Computed values

r²SCAN run on CaZnGe2N4 (space group I-4) finished: formation energy = -0.48 eV/atom
r²SCAN+rVV10 with HSE06 band edges run on TiTlLi3S4 (space group P-43m, #215), Pb_Tl defect (remark: further charges may be stable) finished: transition level above valence band (+1/0) = 2.66 eV, transition level below conduction band (+1/0) = 0.94 eV
r²SCAN+rVV10 run on C26H36N2O4 (space group P-1) finished: electrons per atom (filled shells, C 2p) = 2.8, band centre from the valence band top (filled shells, C 2p) = -5.23 eV, electrons per atom (filled shells, H 1s) = 0.7, band centre from the valence band top (filled shells, H 1s) = -5.60 eV, electrons per atom (filled shells, O 2p) = 4.5, band centre from the valence band top (filled shells, O 2p) = -4.96 eV
GGA-PBEsol run on Ti2SiO6 (space group Cc, #9) finished: mean distance from Si to its 4 nearest neighbours = 1.633 Å, mean distance from Ti to its 4 nearest neighbours = 1.806 Å
r²SCAN+U run on CrFeMgO4 (space group Imma, #74), (101) slab, a half layer of Fe termination above Mg, from the bulk band edges finished: surface electron affinity = 2.30 eV
r²SCAN+rVV10 run on GaTeF (space group Pnnm, #58) finished: bulk over shear modulus = 1.68, longitudinal sound speed = 3.09 km/s, transverse sound speed = 1.78 km/s, mean sound speed = 1.98 km/s, Debye temperature = 208 K, minimum lattice thermal conductivity = 0.46 W/(m K)
r²SCAN+U run on Mn6O11F (space group Cm, #8) finished: mean electron effective mass = 0.74 m_e
r²SCAN run on Cu2O (space group Pn-3m), S migration by the interstitial mechanism, cuprite, charge 0, unpaired electrons: 2 finished: migration barrier (in all three dimensions) = 0.95 eV
r²SCAN run on In2Ir4CaGe4 (space group I-42m, #121) finished: formation energy = -0.53 eV/atom
r²SCAN with HSE06 band edges run on Ru2Si/GaN(0001) Schottky junction (remark: this method failed its lab check) finished: electron barrier = 1.43 eV, hole barrier = 1.73 eV
r²SCAN run on Ti6Sr2O11N2 (space group Cm, #8) finished: largest longitudinal e = 1.26 C/m², largest longitudinal d = 9.9 pC/N, largest shear d = 12.8 pC/N, size of hydrostatic d = 5.6 pC/N, largest longitudinal g = 26.6 mV m/N, largest thickness coupling k2 = 2.5 %
DD-PBE0 run on NbTiLaO6 (space group P-31c, #163) finished: computed band gap = 5.48 eV
r²SCAN run on Ba3Ag4Sn4 (space group Immm) finished: mean Bader basin volume (Ba) = 29.3 Å³, mean Bader basin volume (Ag) = 27.3 Å³, mean Bader basin volume (Sn) = 33.4 Å³
r²SCAN+rVV10 run on ThSiTe (space group I4/mmm, #139), (001) slab, Te termination above Th finished: tensile surface stress averaged over directions = 2.4 N/m
WC run on BiLuC3N6 (space group R3, #146), -1% biaxial strain in the (0001) plane finished: computed band gap = 2.81 eV
r²SCAN run on GaZn4Au3Ca2 (space group P-4m2, #115) finished: unscreened plasma energy of free electrons = 5.58 eV, least unscreened plasma energy over polarisations = 3.71 eV, lowest plasmon = 10.64 eV, plasmonic quality −ε1/ε2 at 633 nm = 1.3, sunlight absorbed by an opaque piece = 24 %, daylight through a 10 nm film = 30 %